According to PBEsol+DMFT, Hf4Ti2SiGe3 in Amm2 has a calculated band gap E_g of 0.0 eV.

According to HSE, GeB2O5 in P2_1 has a calculated band gap E_g of 5.9 eV.

According to HSE, Yb2BiO2(AsO4) in Cmc2_1 has a calculated band gap E_g of 0.9 eV.

At the GGA-PBEsol level, the TaCo(110) surface in Cmcm (slab thickness = 12.7 Å) shows a calculated band gap E_g of 0.0 eV.

According to LDA, La2Br4ICl in Amm2 (at 2 GPa) has a calculated band gap E_g of 2.2 eV.

At the r²SCAN level, Cd2SiTe4 in I-42m shows a calculated band gap E_g of 1.9 eV.

At the HSE level, Li3DySb2 in P-3m1 (remark: 4f levels left out) shows a calculated band gap E_g of 0.1 eV.

At the r²SCAN level, Y6GaS5 in C2/m shows a calculated band gap E_g of 0.0 eV.

At the HSE level, RbLiCuAs in P2_1/m (+3% (001) biaxial strain, out-of-plane dimension fixed) shows a calculated band gap E_g of 1.3 eV.

According to HSE, Na3NiRh3O8 in R-3m has a calculated band gap E_g of 0.0 eV.

At the TASK level, H6SeSBr2 in R3m (-1% biaxial strain in the (0001) plane) shows a calculated band gap E_g of 5.6 eV.

According to mTASK, MgCd2Se3 in C2/m has a calculated band gap E_g of 1.3 eV.

According to r²SCAN, Hf2TiCo2Si3 in Cmcm has a calculated band gap E_g of 0.0 eV.

At the HSE level, NiAuSe2 in P6_3/mmc shows a calculated band gap E_g of 0.0 eV.

According to rVV10, V2Sn3S10 in C2/m has a calculated band gap E_g of 0.0 eV.

At the HISS level, CaIrB in P-6m2 shows a calculated band gap E_g of 0.0 eV.

According to HSE, K2SrCdSb2 in Pmc2_1 has a calculated band gap E_g of 0.9 eV.

According to HSE, SrCu2(BO3)2 in I-42m has a calculated band gap E_g of 3.9 eV.

According to PBEsol+DMFT, Ru3NiAl4 in Cmmm (ε_[001] = -0.8%, uniaxial) has a calculated band gap E_g of 0.0 eV.

According to r2SCAN+U+rVV10, CrTiF8 in Cmm2 has a calculated band gap E_g of 1.2 eV.

At the HSE level, InVO(PO4) in P-1 shows a calculated band gap E_g of 3.0 eV.

According to G0W0 with spin-orbit coupling, AgMg2AlSe4 in Pmn21 has a calculated band gap E_g of 3.6 eV.

At the HSE level, Mg2Y3Lu in P4/mmm shows a calculated band gap E_g of 0.0 eV.

According to r²SCAN, Sc6Co2Al in Immm has a calculated band gap E_g of 0.0 eV.

At the HSE level, Pb4BiMg2Nb3O20 in Amm2 shows a calculated band gap E_g of 0.0 eV.

In the lab, AgAlS2 (I-42d) shows a band gap of 3.13 eV (chalcopyrite). According to HSE, chalcopyrite silver aluminum sulfide (at the r²SCAN equilibrium geometry) has a calculated band gap E_g of 3.2 eV.

At the HSEsol level, Sc2Ni9Ga in P4/mmm ((001) plane strained biaxially by +2.4%) shows a calculated band gap E_g of 0.0 eV.

According to HSE03, TaPd9In2 in I4/mmm has a calculated band gap E_g of 0.0 eV.

At the HSE level, K5PtAuO2 in P4/mmm shows a calculated band gap E_g of 0.8 eV.

According to r²SCAN, FrAu in Fm-3m has a calculated band gap E_g of 2.0 eV.

At the HSE level, Fr3IrH6 in Fm-3m shows a calculated band gap E_g of 4.0 eV.

According to r²SCAN, Hg2SeS in Cmmm has a calculated band gap E_g of 0.0 eV.